Pt2MnGa (I4/mmm) by r2SCAN → electrons per atom (filled shells, Pt 5d) 9.0, band centre from the Fermi level (filled shells, Pt 5d) -4.04 eV, electrons per atom (filled shells, Mn 3d) 5.5, band centre from the Fermi level (filled shells, Mn 3d) -3.21 eV, electrons per atom (filled shells, Ga 4s) 1.2, band centre from the Fermi level (filled shells, Ga 4s) -7.78 eV